DFT results

crystal  space group  case  functional  remark  result
arsenopyrite-type RuSbTe  -  at 600 K  DFT-r2SCAN  -  cubic forces at classical thermal displacements percent of harmonic 17; four phonon percent of heat carrying phonons scattering 6; tunnelling percent of conductivity 2
orthorhombic VMoB3  Cmcm  -  DFT-r2SCAN  -  elastic constant (C11) 508 GPa; elastic constant (C12) 193 GPa; elastic constant (C13) 175 GPa; elastic constant (C22) 611 GPa; elastic constant (C23) 137 GPa; elastic constant (C33) 651 GPa
Rh6BSn4  P63/mmc  Ga substituting for B, 1 in 4  DFT-r2SCAN  -  lattice constant a 5.614 Å; lattice constant c 14.08 Å; mean distance from the doped site to its 6 nearest neighbours 2.379 Å; change in volume per atom 2.418 %
orthorhombic LuAcO3  Pnma  -  DFT-HSE06  -  calculated band gap 5.77 eV
cubic NbFeSn  F-43m  -  DFT-r2SCAN  -  magnetic moment 0.33 μB/atom
tetragonal K2MnBr5  I4mm  -  r2SCAN+U+rVV10  -  volume 33.0 Å³/atom
tetragonal Sc4PtAl3  P4/mmm  -  DFT-r2SCAN  -  states at the Fermi level per eV per atom of its element (Sc 3d) 0.46; states at the Fermi level per eV per atom of its element (Pt 5d) 0.21; states at the Fermi level per eV per atom of its element (Al 3p) 0.13
BiPS4  Ibca  Fe on Bi's site, site 8e at 0 0.25 0.11  r2SCAN+rVV10 with HSE06 band edges  further charges may be stable  zero phonon line (hole capture at charge -1) 1.35 eV; relaxation energy (hole capture at charge -1) 0.41 eV; mean phonon energy (hole capture at charge -1) 35 meV; lower bound on the Huang Rhys factor (hole capture at charge -1) 11.8; classical barrier to nonradiative capture (hole capture at charge -1) 0.54 eV; emission peak if radiative (hole capture at charge -1) 0.94 eV